DFT results

## Ta₆S (No. 2)
r2SCAN results
average phonon frequency of the Ta atoms: 133 1/cm
average phonon frequency of the S atoms: 329 1/cm

## In7N3As3Sb (Imm2), -0.8% uniaxial strain along [001]
PBEsol results
min. optical phonon freq. at Γ (imag. as negative): 24.08 1/cm

## C₅H₈O₃S₂ (No. 14)
r2SCAN+rVV10 results
average partial charge on carbon by Bader partitioning: 0.42 e
average partial charge on hydrogen by Bader partitioning: 0.14 e
average partial charge on oxygen by Bader partitioning: -1.21 e
average partial charge on sulfur by Bader partitioning: 0.20 e

## La₂ZnFeO₆ (No. 148)
r2SCAN+U results
volume: 12.0 Å³/atom

## NbRh5In4 (P4/mmm)
r2SCAN results
Fermi-level DOS projected onto Nb 4d orbitals (per eV per Nb atom): 1.80
Fermi-level DOS projected onto Rh 4d orbitals (per eV per Rh atom): 0.54
Fermi-level DOS projected onto In 5s orbitals (per eV per In atom): 0.025
Fermi-level DOS projected onto In 5p orbitals (per eV per In atom): 0.15

## NaScIn₂F₆ (No. 160)
r2SCAN results
ΔE_hull: 60 meV atom⁻¹
E_coh: 4.53 eV per atom
density: 4.24 g/cc

## Ga3AlP2Sb2 (P3m1), (11-20) surface, 8.2 Å film
HSE06 results
calculated band gap E_g: 1.77 eV

## K₄La₃US₈ (No. 166)
r2SCAN+rVV10 results
nearest-neighbour U–S distance: 2.85 Å
nearest-neighbour La–S distance: 2.90 Å
nearest-neighbour K–S distance: 3.21 Å

## RuOF₂ (No. 29)
r2SCAN+rVV10 results
remark: elastically unstable
C44: -5.2 GPa
C55: 107 GPa
C66: 7.4 GPa

## La2Mg12Ag5 (R-3m)
r2SCAN results
R(450 nm): 54 %
R(550 nm): 65 %
R(633 nm): 70 %
R(650 nm): 70 %

## RaNb₂O₆ (No. 14)
r2SCAN results
principal EFG component V_zz at the Ra site: 30.5 ×10²¹ V/m²
asymmetry parameter η of the Ra EFG tensor: 0.20
principal EFG component V_zz at the Nb site: -4.57 ×10²¹ V/m²
asymmetry parameter η of the Nb EFG tensor: 0.98
magnitude of the Nb quadrupole coupling constant: 35.4 MHz
position of the highest-frequency peak in the niobium NQR spectrum: 5.41 MHz

## NiMnTe₄ (No. 10)
r2SCAN+rVV10 results
incompressibility: 44 GPa

## Hf₃Zr₃FeSn₂ (No. 189)
r2SCAN results
μ_0M: 0.059 T
spin polarization of the density of states at the Fermi level: -13 %

## Ti₂N (No. 166)
r2SCAN results
in-plane ρ_0 × λ (⊥ c): 10.49 10⁻¹⁶ Ω m²
ρλ figure of merit for c-axis transport: 7.056 10⁻¹⁶ Ω m²

## Zn₆S₅O (No. 6)
r2SCAN results
ΔH_f: -1.04 eV per atom

## C₂H₂N₄O₁₂ (No. 14), ε_biax = +2.4% in the (010) plane, all other strains zero
r2SCAN+D3(BJ) results
calculated minimum direct band gap: 4.588 eV

## Sc₄ZrCo (No. 123)
r2SCAN results
σ_abs/V for a small spherical nanoparticle in water at λ = 400–700 nm: 19 μm²/μm³
σ_abs/V for a small spherical nanoparticle in water at λ = 700–1350 nm: 6.2 μm²/μm³

## BaHgCdSb2 (Pnma)
HSE06+D3 results
ΔH_f: -0.59 eV per atom

## rhombohedral Sb2Te3 (R-3m)
r2SCAN + SOC results
remark: The undoped crystal's own electrons and holes change the coefficient by 10 μV/K or more up to 10¹⁸ per cm³ at 300 K, up to 10¹⁹ at 600 K and up to 10²⁰ at 900 K, and the second set's often at heavier doping and lower temperature too. Those values hang on the gap, and on giving electrons and holes the same relaxation time. r2SCAN usually makes a gap too narrow. HSE06 gives these bands a gap of 0.04 eV
S (undoped, τ ∝ 1/DOS, 300 K): -18 μV/K
S (undoped, τ ∝ 1/DOS, 600 K): -40 μV/K
S (undoped, τ ∝ 1/DOS, 900 K): -36 μV/K

## NiMnAl2O6 (R3), temperature: 300
Boltzmann equation in PET-OMat, on a structure that the potential relaxed and DFT didn't results
Tr(κ_L)/3 at 300 K (BTE, ML interatomic potential): 16.81 W/m·K
κ_L along the highest-κ_L direction (BTE, MLIP, 300 K): 18.21 W/m·K
lattice contribution to the thermal conductivity at 300 K, minimized over direction (Boltzmann equation, ML interatomic potential): 16.10 W/m·K
anisotropy factor κ_lat(max)/κ_lat(min) at T = 300 K from the BTE with MLIP force constants: 1.13
directionally averaged lattice thermal conductivity κ_L of the isotopically pure crystal at 300 K from the phonon BTE with an ML potential: 16.98 W/m·K
mean relative phonon linewidth at 300 K (BTE, machine-learning potential): 1.00 %

## YbSi₂ (No. 141)
r2SCAN results
σ_abs/V for a small spherical nanoparticle in water at λ = 400–700 nm: 18 μm²/μm³
σ_abs/V for a small spherical nanoparticle in water at λ = 700–1350 nm: 4.4 μm²/μm³

## Li₂MnSnS₄ (No. 7)
r2SCAN and HSE06 results
remark: signs depend on the cell's orientation
e31 component of the piezoelectric stress tensor: -0.02 C/m²
e32 component of the piezoelectric stress tensor: 0.01 C/m²
e33 component of the piezoelectric stress tensor: 0.00 C/m²
e35 component of the piezoelectric stress tensor: 0.11 C/m²

## Ta₂NbAlB₈ (No. 191)
r2SCAN results
N(E_F) including spin-orbit coupling: 0.24 per eV per atom
cohesive energy E_c including the spin-orbit interaction: 6.75 eV per atom

## KCeTe₂ (No. 166)
HSE06 results
calculated minimum direct band gap: 2.38 eV

## HfFeSb (No. 216)
r2SCAN results
μ_0M: 0.20 T
spin polarization of the density of states at the Fermi level: -100 %

## U₂PdGa₃ (No. 8)
r2SCAN results
total magnetic moment per atom: 0.00 Bohr magnetons per atom

## P63/mmc Ru(10-10) on Fm-3m YSe(100)
r2SCAN+rVV10 results
work of separation W_sep: 2.95 J m⁻²
minimum interfacial distance: 2.49 Å
work function difference (film minus the substrate): 2.17 eV

## Ca2GaNbO6 (P21/c)
r2SCAN results
root-mean-square displacement of calcium atoms along a at 298 K: 0.081 Å
rms displacement u_rms of Ca along [010] at T = 298 K: 0.081 Å
rms thermal displacement of Ca atoms parallel to c at 298 K: 0.083 Å
root-mean-square displacement of gallium atoms along a at 298 K: 0.061 Å
rms displacement u_rms of Ga along [010] at T = 298 K: 0.060 Å
rms thermal displacement of Ga atoms parallel to c at 298 K: 0.059 Å

## AgMnO₂ (No. 12)
PBEsol+DMFT results
remark: not the ground state
largest persistent d-electron local moment in the paramagnet: 3.897 Bohr magnetons
maximum equal-time d-shell moment: 3.975 Bohr magnetons

## CaPt₆Ga₁₂ (No. 166)
r2SCAN results
nearest-neighbour Pt–Ga distance: 2.51 Å
nearest-neighbour Ca–Ga distance: 3.18 Å

## Au₂HfAl (No. 225)
PBE0 results
lattice parameter along the a axis: 6.581 Å
measured: a = 6.55 Å (Cu2AlMn type, from two-phase alloy of this nominal composition, X-ray powder diffraction)

## CoCuAl2 (Imm2)
PBEsol+SOC results
average DOS within approximately ±0.2 eV of the Fermi level: 0.357 states/eV per atom